Computed values

* hexagonal Y2AlP3 (P-6m2): PET-OMAD-S (machine-learned potential) volume of the unit cell (6 atoms) 122.1 Å³
* Cu2PdTe2Se (C2/m): r²SCAN cell volume 553.0 Å³, number of atoms in the cell 24
* tetragonal CdAs2 (I4_122): LDA unit cell volume 284.0 Å³, number of formula units Z 4
* rhombohedral InGaO3 (R32): PBEsol unit-cell volume (hexagonal axes, 30 atoms) 336.2 Å³
* tetragonal Cr5Ge3 (I4/mcm): B3LYP cell volume 521.6 Å³, number of atoms in the cell 32
* Mg2Zn5CdO8 (Pm): WC unit-cell volume (16 atoms) 198.2 Å³, volume per atom 12.39 Å³
* rhombohedral Sr4PdO6 (R-3c): r²SCAN volume of the conventional unit cell (hexagonal axes) 974.8 Å³, number of formula units Z 6
* orthorhombic ZnHfMoO6 (Pnc2): r²SCAN unit cell volume (36 atoms) 409.3 Å³, volume per atom 11.37 Å³
* monoclinic Al4SnO8 (C2/m): PBEsol unit cell volume (Z = 2) 276.2 Å³
* Os3As4Te2 (P21/c): r²SCAN unit cell volume 342.9 Å³, number of formula units Z 2
* ω-Ta (P6/mmm): rev-vdW-DF2 cell volume V 55.03 Å³, number of atoms in the cell 3
* Ga3As2Sb (I-4m2): r²SCAN cell volume V (12 atoms) 296.5 Å³
* rhombohedral ScMoN2 (R-3m): r²SCAN unit cell volume (hexagonal axes) 126.5 Å³, number of formula units Z 3
* monoclinic Ag2MgSiSeTe3 (Cm): PET-MAD-S 1.6+D3(BJ) (machine-learned potential) volume of the conventional unit cell 464.2 Å³, number of formula units Z 2, volume per atom 29.01 Å³
* AlSb (F-43m): PBE unit-cell volume 243.2 Å³, number of formula units Z 4
* rhombohedral SnWS4 (R3m): rVV10 unit cell volume (hexagonal axes, Z = 3) 376.6 Å³